{"formula": "LuIn2", "sg": "P6/mmm", "xc": "GAM", "cell volume [Å³]": 76.88, "number of atoms in the cell": 3}
{"formula": "monoclinic Cs₂Na₂VO₄", "sg": "C2/m", "xc": "PBE+U", "cell volume [Å³]": 675.0, "number of formula units Z": 4}
{"formula": "monoclinic Na₂ZnTiO₄", "sg": "P2/c", "xc": "r2SCAN", "cell volume [Å³]": 170.1, "number of formula units Z": 2}
{"formula": "cubic CsVBr₃", "sg": "Pm-3m", "xc": "r²SCAN+rVV10", "cell volume (Z = 1) [Å³]": 149.5}
{"formula": "cubic Li₈S₃O", "sg": "Pm-3m", "xc": "RPBE", "cell volume (Z = 1) [Å³]": 169.7}
{"formula": "tetragonal MgPd₅Zn₂", "sg": "I4/mmm", "xc": "PBEsol", "cell volume [Å³]": 229.2, "number of formula units Z": 2, "volume per atom [Å³]": 14.33}
{"formula": "Li2Ag2SeTe", "sg": "P-6m2", "xc": "PBEsol", "cell volume [Å³]": 120.9, "number of formula units Z": 1, "volume per atom [Å³]": 20.15}
{"formula": "trigonal Pb₃CGe₂", "sg": "P3m1", "xc": "PET-OMat-S (machine-learned potential)", "cell volume (Z = 1) [Å³]": 172.0}